* LaLu3O6 (Pmn21), +2% biaxial strain in the (100) plane, other dimensions held: GGA-PBEsol lowest optical phonon at the zone centre (negative if imaginary) 40.79 cm⁻¹, mean electronic relative permittivity 4.988, long-wavelength refractive index (mean over directions) 2.233
* ordered Sc0.875Ga0.125N (P4/mmm, No. 123): GGA-PBEsol lowest optical phonon at the zone centre (negative if imaginary) -44.72 cm⁻¹
* OsOBr2 (Immm, No. 71): r2SCAN+D3(BJ) lowest optical phonon at the zone centre (negative if imaginary) 87.86 cm⁻¹
* Ga2Ag3Ca (Cmmm, No. 65), (001) biaxial strain, ε = -1%: HSE lowest optical phonon at the zone centre (negative if imaginary) 49.15 cm⁻¹
* BiYNa2O4 (P2/m, No. 10), at 7.5 GPa: r2SCAN+D3(BJ)-ATM lowest optical phonon at the zone centre (negative if imaginary) 74.93 cm⁻¹, mean electronic relative permittivity 4.250, long-wavelength refractive index (mean over directions) 2.062
* Au4TeSe5 (I4/m): r²SCAN lowest optical phonon at the zone centre (negative if imaginary) -30.88 cm⁻¹
* ZnCd2CaSe4 (R3m, No. 160), at 4 GPa: GGA-PBEsol lowest optical phonon at the zone centre (negative if imaginary) -25.55 cm⁻¹
* hexagonal close-packed ruthenium, +3% uniaxial deformation along [11-20]: GGA-PBEsol lowest optical phonon at the zone centre (negative if imaginary) 195.7 cm⁻¹
* Rb4SnP2 (R-3m): GGA-PBEsol lowest optical phonon at the zone centre (negative if imaginary) -170.5 cm⁻¹
* MoCu2 (R-3m): PET-MAD-S 1.6 (machine-learned potential) lowest optical phonon at the zone centre (negative if imaginary) 82.81 cm⁻¹
* Rb2NiBr5 (I4mm), on the lattice of Cs2NiBr5: SevenNet-l3i5 (machine-learned potential) lowest optical phonon at the zone centre (negative if imaginary) 22.43 cm⁻¹
* titanium arsenide (P4/nmm, No. 129): PET-MAD-S 1.6 (machine-learned potential) (remark: doubtful) lowest optical phonon at the zone centre (negative if imaginary) 29.24 cm⁻¹